formula  space group  theory  remark  result  experiment
potassium silver lead fluoride K$_2$AgPbF$_8$  P-1, no. 2  HSE06  -  highest Ag on-site moment magnitude within atom-centered spheres 0.57 Bohr magnetons; highest F on-site moment magnitude within atom-centered spheres 0.11 Bohr magnetons  -
sodium manganese oxide Na$_2$Mn$_2$O$_3$  P4$_3$2$_1$2, no. 96  HSE06  -  highest Mn on-site moment magnitude within atom-centered spheres 3.90 Bohr magnetons  -
lithium manganese chromium oxide Li$_5$Mn$_3$Cr$_2$O$_{10}$  P-1, no. 2  HSE06  -  highest Mn on-site moment magnitude within atom-centered spheres 3.38 Bohr magnetons; highest Cr on-site moment magnitude within atom-centered spheres 2.39 Bohr magnetons; highest O on-site moment magnitude within atom-centered spheres 0.13 Bohr magnetons  -
promethium rhodium bromide Pm$_7$RhBr$_{12}$  R-3, no. 148  HSE06  4f moments left out  highest Pm on-site moment magnitude within atom-centered spheres 0.18 Bohr magnetons  -
MgVP$_2$O$_7$  P-1, no. 2  HSE06  -  highest V on-site moment magnitude within atom-centered spheres 2.22 Bohr magnetons  -
neptunium vanadium iodide NpVI$_6$  P-31m, no. 162  HSE06  -  highest Np on-site moment magnitude within atom-centered spheres 3.25 Bohr magnetons; highest V on-site moment magnitude within atom-centered spheres 2.60 Bohr magnetons  -
sodium cerium neptunium chloride Na$_2$CeNpCl$_8$  P-1, no. 2  HSE06  -  highest Np on-site moment magnitude within atom-centered spheres 3.68 Bohr magnetons; highest Ce on-site moment magnitude within atom-centered spheres 0.98 Bohr magnetons  -
magnesium tin vanadium oxide Mg$_{30}$SnVO$_{32}$  P4/mmm, no. 123  HSE06  -  highest V on-site moment magnitude within atom-centered spheres 2.23 Bohr magnetons  -
MnFe$_2$(PO$_4$)$_3$  C2/c, no. 15  HSE06  -  highest Fe on-site moment magnitude within atom-centered spheres 4.01 Bohr magnetons; highest Mn on-site moment magnitude within atom-centered spheres 3.48 Bohr magnetons; highest O on-site moment magnitude within atom-centered spheres 0.10 Bohr magnetons  -
Ca$_4$MnFe$_3$Si$_{10}$O$_{30}$  P1, no. 1  HSE06  -  highest Fe on-site moment magnitude within atom-centered spheres 3.99 Bohr magnetons; highest Mn on-site moment magnitude within atom-centered spheres 3.29 Bohr magnetons; highest O on-site moment magnitude within atom-centered spheres 0.13 Bohr magnetons  -
manganese chromium tungsten oxide Mn$_3$Cr$_3$W$_2$O$_{16}$  P1, no. 1  HSE06  -  highest Mn on-site moment magnitude within atom-centered spheres 3.30 Bohr magnetons; highest Cr on-site moment magnitude within atom-centered spheres 2.43 Bohr magnetons  -
MnGa2O4  C2/m  HSE06  -  highest Mn on-site moment magnitude within atom-centered spheres 4.25 Bohr magnetons  MnGa2O4 (spinel, Fd-3m): ordered moment = 3.6 μB (for Mn, Mn2+ on tetrahedral A sites, neutron diffraction)